Calculated properties

AM05 run on F5 Na1 O1 Rb2 Ti1 (I4mm) finished: unit cell volume (Z = 2) = 316.2 Å³
r2SCAN+rVV10 run on K3Y3ZrSe8 (R-3m) finished: volume of the unit cell (hexagonal axes, 45 atoms) = 1334 Å³
r2SCAN run on Sr3Au3Al (C2/m) finished: volume of the unit cell (28 atoms) = 770.0 Å³, volume per atom = 27.50 Å³
r2SCAN+U run on Ba3 O8 Ti3 (P-1) finished: volume of the unit cell (Z = 1) = 198.4 Å³
PET-OMat-S (machine-learned potential) run on Hf3 O8 W1 (C222) finished: cell volume (24 atoms) = 337.7 Å³, volume per atom = 14.07 Å³
r2SCAN run on ZrPt7Si8 (Pm) finished: volume of the unit cell = 249.7 Å³, number of formula units Z = 1, volume per atom = 15.60 Å³
LDA run on NaAgAlF6 (C2) finished: volume of the unit cell (Z = 2) = 219.7 Å³
PBE+U run on Co1 O4 Ti2 (Fd-3m) finished: cell volume (Z = 8) = 619.4 Å³